tetragonal SrCuSeF (P4/nmm, #129) (fixed SrCuSF cell) was studied in r2SCAN+D3(BJ), where its mean electron mass equals 0.32 m_e.
monoclinic C6H18I4N2Pb (P21/c, #14) was studied in r2SCAN+rVV10, where its mean electron mass equals 0.46 m_e.
monoclinic Rb3KZn2Pb2 (Pm, #6) was studied in r2SCAN, where its mean electron mass equals 0.45 m_e.
trigonal MgZn2As2 (P-3m1, #164) was studied in r2SCAN, where its mean electron mass equals 0.19 m_e.
TaVO5 (Pmc21) (+4.5% biaxial strain in the (001) plane, other dimensions held) was studied in LDA, where its mean electron mass equals 1.31 m_e.
monoclinic RbNdP4O12 (P21/c, #14) was studied in r2SCAN, where its mean electron mass equals 0.60 m_e.
Within r2SCAN+rVV10, orthorhombic CeCd3As3 (Cmcm, #63) is found to have a mean electron mass of 6.50 m_e.
Within HSE06, TiSi2C3 (P3m1) (remark: doubtful) is found to have a mean electron mass of 0.75 m_e.
Within PBEsol, rhombohedral In2Al3P5 (R3m, #160) ((10-10) in-plane biaxial strain of +0.75%) is found to have a mean electron mass of 0.36 m_e.
orthorhombic SrLuAuS3 (Cmcm, #63) was studied in MS1, where its mean electron mass equals 0.32 m_e.
Within OFR2, Y4Se3O4 (Amm2) is found to have a mean electron mass of 0.15 m_e.
monoclinic Al8C2S7O (Cm, #8) ((010) in-plane biaxial strain of +0.75%) was studied in r2SCAN, where its mean electron mass equals 0.34 m_e.
Within r2SCAN, ScIn2Al2Sb5 (R3m) is found to have a mean electron mass of 6.96 m_e.
Within r2SCAN, monoclinic RbHS2O7 (P21/c, #14) is found to have a mean electron mass of 0.65 m_e.
Within r2SCAN, monoclinic NpTi2O6 (C2/m, #12) is found to have a mean electron mass of 14.00 m_e.
Within r2SCAN, monoclinic RbCrVS3 (P21/m, #11) is found to have a mean electron mass of 3.90 m_e.
Within r2SCAN+rVV10, rhombohedral MgIn2Se4 (R-3m, #166) is found to have a mean electron mass of 0.15 m_e.
Within r2SCAN, monoclinic Li3Ho2ErSe6 (C2/m, #12) is found to have a mean electron mass of 0.44 m_e.
Within r2SCAN+rVV10, trigonal GeAt2 (P-3m1, #164) is found to have a mean electron mass of 0.20 m_e.
Within r2SCAN+U, monoclinic BaVF5 (C2/c, #15) is found to have a mean electron mass of 43.00 m_e.
Within SG4, orthorhombic BaCaCdP2 (Cmc21, #36) is found to have a mean electron mass of 0.35 m_e.
Within r2SCAN, rhombohedral NaLi2RhCl6 (R3, #146) is found to have a mean electron mass of 6.30 m_e.
triclinic C8H19NO8 (P-1, #2) was studied in r2SCAN+rVV10, where its mean electron mass equals 15.00 m_e.
Within mBEEF, trigonal Ga2SiGeO6 (P31m, #157) (at 9 gigapascals) is found to have a mean electron mass of 0.36 m_e.
Within r2SCAN, tetragonal PaF4 (P-421c, #114) is found to have a mean electron mass of 14.00 m_e.
monoclinic (H3O)CF3SO3 (P21/c, #14) was studied in r2SCAN+rVV10, where its mean electron mass equals 1.20 m_e.
monoclinic NaMnAs2O7 (C2, #5) was studied in r2SCAN+U, where its mean electron mass equals 1.70 m_e.
Within HSE06, orthorhombic MgHgTe2 (Pmn21, #31) (+1.5% [010] uniaxial strain, lateral dimensions fixed) is found to have a mean electron mass of 0.11 m_e.
KCuBi2O2S2 (P-4m2) was studied in SG4, where its mean electron mass equals 0.20 m_e.
tetragonal Mg8S6TeSe (I-42m, #121) was studied in r2SCAN+rVV10, where its mean electron mass equals 0.31 m_e.
Sr3Ge2O7 (I4/mmm) (+3% uniaxial strain along [110], other dimensions held) was studied in PBEsol, where its mean electron mass equals 0.33 m_e.
Within r2SCAN+rVV10, tetragonal LaAgSe2 (P-421m, #113) is found to have a mean electron mass of 0.32 m_e.